Crystal  Symmetry  Theory  Result
Mn3O4F2  P21/c  r2SCAN+U  energy above hull 31 meV/atom; density 4.68 g/cm³
K4Cu3CdF12  Im-3m  r2SCAN+U  energy above hull 30 meV/atom; density 4.10 g/cm³
Cs2O8PdS2  No. 2  DFT (r2SCAN)  energy above hull 0.0 meV/atom; cohesive energy 4.25 eV/atom; density 3.66 g/cm³
francium iron sulfide (FrFe2S3)  No. 63  r2SCAN+rVV10  energy above hull 0.0 meV/atom; density 4.64 g/cm³; formation energy with spin-orbit coupling -0.932 eV/atom
rubidium sodium silver fluoride (RbNa2AgF8)  No. 2  DFT (r2SCAN)  energy above hull 52 meV/atom; cohesive energy 3.01 eV/atom; density 3.52 g/cm³
K2Tl2SnBr6  C2/m  r2SCAN+rVV10  energy above hull 42 meV/atom; cohesive energy 2.98 eV/atom; density 4.46 g/cm³; formation energy with spin-orbit coupling -1.227 eV/atom
Br4I2PuRb2  No. 12  r2SCAN+U  energy above hull 54 meV/atom; density 4.49 g/cm³
AgMgBr3  P-31m  r2SCAN+rVV10  energy above hull 41 meV/atom; cohesive energy 3.05 eV/atom; density 4.69 g/cm³
Au2Br2ORb6  No. 12  r2SCAN+rVV10  energy above hull 83 meV/atom; cohesive energy 2.73 eV/atom; density 4.14 g/cm³; formation energy with spin-orbit coupling -1.025 eV/atom
SrPbTi2O6  Amm2  DFT (r2SCAN)  energy above hull 6 meV/atom; cohesive energy 6.10 eV/atom; density 6.52 g/cm³; formation energy with spin-orbit coupling -2.961 eV/atom
Cs4PoSe  P4/mmm  r2SCAN+rVV10  energy above hull 32 meV/atom; cohesive energy 2.57 eV/atom; density 4.15 g/cm³; formation energy with spin-orbit coupling -1.166 eV/atom
NaSr3TaS6  R-3c  DFT (r2SCAN)  energy above hull 6 meV/atom; cohesive energy 4.84 eV/atom; density 4.17 g/cm³; formation energy with spin-orbit coupling -1.914 eV/atom
sodium thallium gallium telluride (NaTlGa2Te4)  No. 97  r2SCAN+rVV10  energy above hull 0.0 meV/atom; cohesive energy 3.02 eV/atom; density 6.18 g/cm³; formation energy with spin-orbit coupling -0.554 eV/atom
Ba7Fe(BO3)6  P-1  DFT (r2SCAN)  energy above hull 15 meV/atom; cohesive energy 6.20 eV/atom; density 4.85 g/cm³
EuSnF7  P21/c  DFT (r2SCAN)  energy above hull 0.0 meV/atom; cohesive energy 4.59 eV/atom; density 4.91 g/cm³; formation energy with spin-orbit coupling -3.303 eV/atom
francium sodium gadolinium bromide (Fr2NaGdBr6)  No. 225  r2SCAN+rVV10  energy above hull 0.0 meV/atom; density 5.08 g/cm³; formation energy with spin-orbit coupling -2.070 eV/atom